Computed values

Task: estimate the DFT-r2SCAN result for Au8Sb in I4/mmm.
Answer: interband imaginary permittivity ε″ at 0.5 eV 94, interband imaginary permittivity ε″ at 0.75 eV 84, interband imaginary permittivity ε″ at 1 eV 64, interband imaginary permittivity ε″ at 1.25 eV 33, interband imaginary permittivity ε″ at 1.5 eV 22 and interband imaginary permittivity ε″ at 2 eV 12

Q: What does DFT-r2SCAN give for YbRu2Ge2 in I4/mmm?
A: The interband imaginary permittivity ε″ at 3 eV is 12 and the interband imaginary permittivity ε″ at 5 eV is 8.5.

Task: estimate the DFT-r2SCAN result for TiTa2Ir9 in P4/mmm.
Answer: interband imaginary permittivity ε″ at 0.5 eV 21, interband imaginary permittivity ε″ at 0.75 eV 21, interband imaginary permittivity ε″ at 1 eV 26, interband imaginary permittivity ε″ at 1.25 eV 40, interband imaginary permittivity ε″ at 1.5 eV 23 and interband imaginary permittivity ε″ at 2 eV 32

Task: estimate the DFT-r2SCAN result for CaAu6Al in P4/mmm.
Answer: interband imaginary permittivity ε″ at 0.5 eV 76, interband imaginary permittivity ε″ at 0.75 eV 67, interband imaginary permittivity ε″ at 1 eV 59, interband imaginary permittivity ε″ at 1.25 eV 29, interband imaginary permittivity ε″ at 1.5 eV 19 and interband imaginary permittivity ε″ at 2 eV 9.3

Q: What does DFT-r2SCAN give for ZrRhPt6 in P4/mmm?
A: The interband imaginary permittivity ε″ at 0.5 eV is 97, the interband imaginary permittivity ε″ at 0.75 eV is 77, the interband imaginary permittivity ε″ at 1 eV is 42, the interband imaginary permittivity ε″ at 1.25 eV is 30, the interband imaginary permittivity ε″ at 1.5 eV is 29 and the interband imaginary permittivity ε″ at 2 eV is 36.

Q: What does DFT-r2SCAN give for LaCu9Al2 in I41/amd?
A: The interband imaginary permittivity ε″ at 3 eV is 9.7 and the interband imaginary permittivity ε″ at 5 eV is 6.6.

Q: What does r2SCAN+rVV10 give for Au2InAlSe4 in I-4?
A: The interband imaginary permittivity ε″ at 3 eV is 6.2 and the interband imaginary permittivity ε″ at 5 eV is 6.9.

Q: What does DFT-r2SCAN give for Ca2Ir3CuGe4 in P-4m2?
A: The interband imaginary permittivity ε″ at 0.5 eV is 82, the interband imaginary permittivity ε″ at 0.75 eV is 57, the interband imaginary permittivity ε″ at 1 eV is 45, the interband imaginary permittivity ε″ at 1.25 eV is 36, the interband imaginary permittivity ε″ at 1.5 eV is 24 and the interband imaginary permittivity ε″ at 2 eV is 9.1.